DFT results

Boltzmann equation in r2SCAN, with Mg's mass set to 1 predicts that MgB4 [Pnma] (temperature: 300, grain: 20, mass of: Mg, mass: 1.0) has a mean lattice thermal conductivity at 300 K by the Boltzmann equation in r2SCAN, with one element's mass changed of 72.46 W/(m K), a lattice thermal conductivity in its best direction at 300 K by the Boltzmann equation in r2SCAN, with one element's mass changed of 93.07 W/(m K), a lattice thermal conductivity in its worst direction at 300 K by the Boltzmann equation in r2SCAN, with one element's mass changed of 60.50 W/(m K), a ratio of the best direction's lattice thermal conductivity to the worst's at 300 K by the Boltzmann equation in r2SCAN, with one element's mass changed of 1.54, a mean lattice thermal conductivity with one isotope of each element at 300 K by the Boltzmann equation in r2SCAN, with one element's mass changed of 79.64 W/(m K) and a mean width of the phonons, as a share of their frequency, at 300 K by the Boltzmann equation in r2SCAN, with one element's mass changed of 0.50 %.